In2Ga2Al3As7 [R3m]
functional: PBEsol
cell volume (hexagonal axes, 42 atoms): 1019 Å³
volume per atom: 24.26 Å³

TiMnCo₂Sb₂ (titanium manganese cobalt antimonide) [I-42d]
functional: PBE
cell volume (Z = 4): 405.1 Å³

CuNiBr₄ (copper nickel bromide) [P2₁]
functional: r2SCAN+U+rVV10
volume of the unit cell: 287.3 Å³
number of atoms in the cell: 12

Cu₄MnSe₄ (copper manganese selenide) [P-43m]
functional: r2SCAN
cell volume: 174.7 Å³
number of atoms in the cell: 9